First-principles data

We ran Stillinger-Weber (force field) on HgZnS2 (space group P3m1) and found that its volume of the conventional unit cell (8 atoms) is 178.6 Å³.
We ran SevenNet-l3i5 (machine-learned potential) on Rh₆MnCr₅ (space group Cmmm, No. 65) (remark: not the ground state) and found that its unit cell volume is 319.8 Å³, its number of atoms in the cell is 24 and its volume per atom is 13.32 Å³.
When K2ReBr6 (space group P21/c) is calculated with GGA-PBE, the unit cell volume is 621.0 Å³ and the number of formula units Z is 2.
When BiInNb₆ (space group Pm-3, No. 200) is calculated with r2SCAN+rVV10, the cell volume (8 atoms) is 150.5 Å³.
When GaCd₂AgO₄ (space group I-42m, No. 121) is calculated with GGA-PBEsol, the conventional cell volume is 235.0 Å³ and the number of atoms in the cell is 16.
When titanium nitride fluoride (TiNF) (space group P4/nmm, No. 129) is calculated with r²SCAN, the unit cell volume (Z = 2) is 70.08 Å³.
When Li3NbO4 (space group Cmcm) is calculated with r2SCAN+rVV10, the unit cell volume is 290.6 Å³, the number of atoms in the cell is 32 and the volume per atom is 9.080 Å³.
When PdNiSi4 (space group R-3m) is calculated with MACE-MPA-0 (machine-learned potential) (remark: doubtful: it relaxed to a cell whose proportions differ from the given one's by over 8%), the unit-cell volume (hexagonal axes) is 268.6 Å³ and the number of atoms in the cell is 18.